Simulation summary

When Mg₂ZnO₃ (space group I4/mmm, #139) is calculated with PET-OMat-S (machine-learned potential), the unit cell volume is 118.1 Å³ and the number of atoms in the cell is 12.
We ran r2SCAN on WPt2 (space group Immm) and found that its cell volume is 91.02 Å³ and its number of atoms in the cell is 6.
When Bi₂Cr₂O₇ (space group Fd-3m, #227) is calculated with PBE+U, the volume of the unit cell is 1214 Å³, the number of atoms in the cell is 88 and the volume per atom is 13.79 Å³.
When Ti3Cu2In3 (space group P-62m) is calculated with PBEsol, the volume of the unit cell is 134.8 Å³, the number of atoms in the cell is 8 and the volume per atom is 16.85 Å³.
When Ti4O3N2 (space group Pmmm) is calculated with r2SCAN, the volume of the conventional unit cell is 537.8 Å³ and the number of formula units Z is 6.
We ran PET-OMat-S (machine-learned potential) on Cs₂NaSmCl₆ (space group Fm-3m, #225) and found that its cell volume V (40 atoms) is 1335 Å³.
When ZrZnGa₆ (space group Cmmm, #65) is calculated with r2SCAN, the unit cell volume is 277.4 Å³, the number of atoms in the cell is 16 and the volume per atom is 17.34 Å³.
When MoCo₂Al (space group P4/mmm, #123) is calculated with LDA, the conventional cell volume (4 atoms) is 46.10 Å³.
We ran r2SCAN on A15 Nb₃Ge and found that its cell volume V is 136.2 Å³ and its number of atoms in the cell is 8.
When K₃YLu₂Te₆ (space group C2/m, #12) is calculated with r2SCAN, the unit cell volume (Z = 2) is 836.8 Å³.
We ran PBEsol on MgHg₃S₂Se₂ (space group Fmm2, #42) and found that its unit-cell volume is 841.5 Å³ and its number of formula units Z is 4.
When HfTiGe2Si2 (space group C2) is calculated with MACE-MPA-0 (machine-learned potential), the cell volume (12 atoms) is 192.0 Å³.
We ran SevenNet-l3i5 (machine-learned potential) on Sc₂TiAlO₆ (space group P4/mmm, #123) and found that its conventional cell volume is 105.7 Å³ and its number of atoms in the cell is 10.
When YBeSi (space group P-6m2) is calculated with r2SCAN, the cell volume is 52.71 Å³ and the number of formula units Z is 1.
When Ga₄AlAs₅ (space group R3m, #160) is calculated with PBE, the unit cell volume (hexagonal axes) is 711.8 Å³, the number of formula units Z is 3 and the volume per atom is 23.73 Å³.
When AgAlTe₂ (space group I-42d, #122) is calculated with LAK, the unit cell volume is 520.8 Å³, the number of formula units Z is 4 and the volume per atom is 32.55 Å³.
When In5Sn2 (space group C2/m) is calculated with PBEsol, the unit cell volume is 362.2 Å³ and the number of formula units Z is 2.
When K₆Cu₂O₅ (space group C2/m, #12) is calculated with r2SCAN+U, the volume of the unit cell (26 atoms) is 501.0 Å³.
We ran PET-MAD-S 1.6+D3(BJ) (machine-learned potential) on ordered Cd₀.₅Hg₀.₅Cl₂ (space group P-4m2, #115) and found that its unit cell volume is 151.6 Å³ and its number of atoms in the cell is 6.
When ordered YRe₂Si₀.₅Ge₀.₅C (space group Amm2, #38) is calculated with PBE, the unit cell volume (20 atoms) is 319.2 Å³.
We ran r2SCAN on NaCu₄Se₃S (space group P3m1, #156) and found that its unit cell volume (Z = 1) is 168.5 Å³.
We ran WC on YLaCu (space group Cmcm, #63) and found that its volume of the conventional unit cell (Z = 4) is 310.8 Å³.
We ran LDA on Sc₃Cd₂In (space group P4/mmm, #123) and found that its unit cell volume (Z = 1) is 122.7 Å³.
We ran r2SCAN on La3GdY4Bi4 (space group C2/m) and found that its cell volume (Z = 2) is 738.3 Å³.
When ordered Sn₀.₂₅Si₀.₇₅ (space group P2/m, #10) is calculated with GFN1-xTB (tight binding), the unit-cell volume is 192.4 Å³ and the number of atoms in the cell is 8.
When CuSc₃O₅ (space group P-6m2, #187) is calculated with r2SCAN, the cell volume V is 113.8 Å³ and the number of atoms in the cell is 9.
We ran MACE-MPA-0 (machine-learned potential) on Hf₃O (space group P6₃22, #182) and found that its unit cell volume (8 atoms) is 137.5 Å³.
When marcasite-type RuAs₂ (space group Pnnm, #58) is calculated with PBEsol, the volume of the conventional unit cell is 99.43 Å³, the number of atoms in the cell is 6 and the volume per atom is 16.57 Å³.
We ran SevenNet-l3i5+D3(BJ) (machine-learned potential) on YIn₃N₄ (space group C2/m, #12) and found that its cell volume is 422.0 Å³ and its number of formula units Z is 4.
When PdH₂S₄O₁₄ (space group P2₁/c, #14) is calculated with r2SCAN+rVV10, the volume of the conventional unit cell (Z = 2) is 504.8 Å³ and the volume per atom is 12.02 Å³.
We ran r2SCAN+D3(BJ)-ATM on InSbSe₃ (space group P3m1, #156) and found that its unit cell volume is 133.1 Å³, its number of atoms in the cell is 5 and its volume per atom is 26.63 Å³.
When NiFeBr₆ (space group C2/m, #12) is calculated with r2SCAN+U+rVV10, the unit cell volume (Z = 2) is 431.7 Å³.